Computed values

Crystal, Symmetry, Case, Theory, Remark, Result
CsBeBr3, Cmc21, -, PET-OMat-S+D3(BJ) (machine-learned potential), doubtful: it relaxed to a cell whose proportions differ from the given one's by over 8%, cell volume per atom 32.3 Å³/atom
strontium yttrium telluride (SrY5Te6), C2/m, -, r2SCAN+rVV10, -, heat of formation -1.61 eV per atom
PdTeI2, P2_1/m, "free-standing 2D crystal, layer count 1", r2SCAN+D3(BJ), -, energy of cleavage 0.31 J/m2
Hf-Pd-In compound HfPd4In3, I4/mmm, -, r²SCAN, -, stiffness matrix element C11 223 GPa; stiffness matrix element C12 79.9 GPa; stiffness matrix element C13 122 GPa; stiffness matrix element C33 176 GPa; stiffness matrix element C44 67.9 GPa; stiffness matrix element C66 22.6 GPa
β-TeO2, Pbca, "(106) surface, O (out of TeO) termination above TeO (out of TeO2), O, O (out of TeO2), Te (out of TeO) and TeO", r2SCAN+rVV10, -, calculated surface electronic gap 2.56 eV
barium ruthenium zinc oxide (Ba2RuZnO6), Fm-3m, -, HSE06, not the ground state, total magnetic moment per atom 0.20 μB/atom
calcium magnesium technetium nitride (CaMg2TcN4), Pmn2_1, -, HSE06, -, maximum absolute site-projected moment within Tc spheres 0.47 μB
hexagonal BeO (11-20)/tetragonal CuGaS2 (101) junction, -, -, r2SCAN+rVV10, -, work per unit area to separate the interface into two free surfaces 0.336 J/m2; minimum interfacial distance 2.08 Å; interface dipole potential -0.498 eV
Au-Cu-Ga compound Au2CuGa, P4/mmm, -, r²SCAN, -, calculated electronic band gap 0.00 eV
LaYRu2Ga2, P-3m1, -, r²SCAN, -, orbital-resolved DOS at EF for La 5d (eV⁻¹ per La atom) 0.54; orbital-resolved DOS at EF for La 4f (eV⁻¹ per La atom) 0.072; orbital-resolved DOS at EF for Y 4d (eV⁻¹ per Y atom) 0.47; orbital-resolved DOS at EF for Ru 4d (eV⁻¹ per Ru atom) 0.62; orbital-resolved DOS at EF for Ga 4s (eV⁻¹ per Ga atom) 0.040; orbital-resolved DOS at EF for Ga 4p (eV⁻¹ per Ga atom) 0.49
BaMg3C4O12, R32, -, HSE06, -, calculated Eg (direct) 6.86 eV; calculated band gap with SOC 6.81 eV
In4GaSn4, P2/m, -, r²SCAN, -, ωp 7.40 eV; root mean square (RMS) electron velocity on the Fermi surface 10.3 ×10⁵ m/s; ρ0λ product 10.1 ×10⁻¹⁶ Ω m²; smallest principal plasma frequency 7.24 eV; largest principal plasma frequency 7.66 eV; resistivity × MFP along the best axis 9.05 ×10⁻¹⁶ Ω m²